First-principles data

Calculations on cubic Ba2LuTaO6 (barium lutetium tantalum oxide) in Fm-3m with r2SCAN meta-GGA yield a distance to the next valence band of 0.00 eV.
Calculations on NaBaTbWO6 in F-43m with r2SCAN meta-GGA yield a distance to the next valence band of 0.00 eV.
With r²SCAN+rVV10, we obtain for rhombohedral Ba3YInS6 (barium yttrium indium sulfide) in R-3c a distance to the next valence band of 0.00 eV.
Calculations on NaBaAs in P-62m with r²SCAN+rVV10 yield a distance to the next valence band of 0.26 eV.
With r²SCAN+rVV10, we obtain for trigonal KCaSmBr6 (potassium calcium samarium bromide) in P-31c a distance to the next valence band of 0.00 eV.
Calculations on tetragonal Mg2SnSiAs4 in I-4 with r²SCAN+rVV10 yield a distance to the next valence band of 0.03 eV.
Calculations on rhombohedral Li3PdSc3O8 (lithium palladium scandium oxide) in R-3m with r2SCAN meta-GGA yield a distance to the next valence band of 0.01 eV.
With r2SCAN meta-GGA, we obtain for rhombohedral PmCu3S3 (promethium copper sulfide) in R-3 a distance to the next valence band of 0.00 eV.
Calculations on C10H13NO3 in P-1 with r²SCAN+rVV10 yield a distance to the next valence band of 0.06 eV.
Calculations on Sr5PbO6 in C2/m with r2SCAN meta-GGA yield a distance to the next valence band of 0.96 eV.
Calculations on LiTlSnBr6 in P-31c with r²SCAN+rVV10 yield a distance to the next valence band of 0.50 eV.
With r2SCAN meta-GGA, we obtain for Y4Hf3O12 in P-1 a distance to the next valence band of 0.00 eV.
Calculations on C8H8I2 in P21/c with r²SCAN+rVV10 yield a distance to the next valence band of 0.00 eV.
Calculations on orthorhombic C14H8Br2O2 in P21212 with r²SCAN+rVV10 yield a distance to the next valence band of 0.00 eV.
Calculations on SnP4O12 in Pbcn with r2SCAN meta-GGA yield a distance to the next valence band of 0.00 eV.
Calculations on In2Ga3P3S3 in Pmm2 with r2SCAN meta-GGA yield a distance to the next valence band of 0.47 eV.
With r²SCAN+rVV10, we obtain for monoclinic RbPbCuS2 (rubidium lead copper sulfide) in P2/c a distance to the next valence band of 0.56 eV.
Calculations on monoclinic Na4Sn3F10 (sodium tin fluoride) in C2/c with r2SCAN meta-GGA yield a distance to the next valence band of 0.13 eV.
With r²SCAN+rVV10, we obtain for defect chalcopyrite CdGa2Te4 a distance to the next valence band of 0.00 eV.
Calculations on triclinic C15H23AlSi in P-1 with r²SCAN+rVV10 yield a distance to the next valence band of 0.06 eV.
Calculations on Cs2Rb2HgP2 in R-3m with r²SCAN+rVV10 yield a distance to the next valence band of 0.17 eV.
With r²SCAN+rVV10, we obtain for monoclinic Cs2SnS4 (cesium tin sulfide) in C2/m a distance to the next valence band of 0.36 eV.
Calculations on orthorhombic CsNa2Y2(BO3)(PO4)2 in Cmcm with r2SCAN meta-GGA yield a distance to the next valence band of 0.00 eV.
With r²SCAN+rVV10, we obtain for Cs2NaLi3Sb2 in Pm a distance to the next valence band of 0.21 eV.
Calculations on TmNbO4 in C2/c with r2SCAN meta-GGA yield a distance to the next valence band of 0.11 eV.
With r2SCAN meta-GGA, we obtain for orthorhombic AgInZrS4 (silver indium zirconium sulfide) in Imma a distance to the next valence band of 0.00 eV.
Calculations on CsAg2SbSe4 in I222 with r²SCAN+rVV10 yield a distance to the next valence band of 0.94 eV.
Calculations on monoclinic Cs2La2ZrSe6 (cesium lanthanum zirconium selenide) in C2/m with r²SCAN+rVV10 yield a distance to the next valence band of 0.00 eV.
With r2SCAN meta-GGA, we obtain for tetragonal NaCa2C3H in P4/mbm a distance to the next valence band of 1.65 eV.
Calculations on monoclinic Tl3Sm2TbS6 (thallium samarium terbium sulfide) in C2/m with r²SCAN+rVV10 yield a distance to the next valence band of 1.06 eV.
With r²SCAN+rVV10, we obtain for Cs3Tb2Br9 in R-3c a distance to the next valence band of 0.06 eV.
With r²SCAN+rVV10, we obtain for CuAu-ordered CuInTe2 in P-4m2 a distance to the next valence band of 0.00 eV.